## Ti2ZrNi4Si4 (space group Immm)
HSE06 results
unit-cell volume (22 atoms): 287.9 Å³